{"compound": "MnCo3Al2", "space_group": "P-3m1", "system": "substitutional Si impurity at the Al site (SiAl) (site 3 of 3), 1 of 12 replaced", "method": "PBEsol+DMFT", "long-time d-shell moment in the paramagnet (maximum over sites) [μB]": 3.325, "maximum equal-time d-shell moment [μB]": 3.528}
{"compound": "SnVS2Se2", "space_group": "P-6m2", "method": "PBEsol+DMFT", "long-time d-shell moment in the paramagnet (maximum over sites) [μB]": 0.786, "maximum equal-time d-shell moment [μB]": 1.973, "ratio of the quasiparticle effective mass to the band mass": 1.486}
{"compound": "CoPt5Zn4", "space_group": "P4/mmm", "system": "+0.5% biaxial strain parallel to (001)", "method": "PBEsol+DMFT", "long-time d-shell moment in the paramagnet (maximum over sites) [μB]": 1.861, "maximum equal-time d-shell moment [μB]": 1.997}
{"compound": "ScRhAu2", "space_group": "P4/mmm", "method": "PBEsol+DMFT", "long-time d-shell moment in the paramagnet (maximum over sites) [μB]": 0.010, "maximum equal-time d-shell moment [μB]": 1.144, "ratio of the quasiparticle effective mass to the band mass": 1.010}
{"compound": "Ta2W2Nb", "space_group": "I4mm", "method": "PBEsol+DMFT", "long-time d-shell moment in the paramagnet (maximum over sites) [μB]": 0.045, "maximum equal-time d-shell moment [μB]": 1.718, "ratio of the quasiparticle effective mass to the band mass": 1.020}
{"compound": "LaNiO3", "space_group": "R-3c", "method": "PBEsol+DMFT", "long-time d-shell moment in the paramagnet (maximum over sites) [μB]": 0.544, "maximum equal-time d-shell moment [μB]": 1.345, "ratio of the quasiparticle effective mass to the band mass": 2.634}
{"compound": "ScMnGa", "space_group": "P4/nmm", "method": "PBEsol+DMFT", "long-time d-shell moment in the paramagnet (maximum over sites) [μB]": 2.453, "maximum equal-time d-shell moment [μB]": 2.944}
{"compound": "Ru2Ir3Ag3", "space_group": "Pmm2", "system": "constrained to the Ru2Co3Ag3 lattice", "method": "PBEsol+DMFT", "long-time d-shell moment in the paramagnet (maximum over sites) [μB]": 0.313, "maximum equal-time d-shell moment [μB]": 1.573, "ratio of the quasiparticle effective mass to the band mass": 1.169}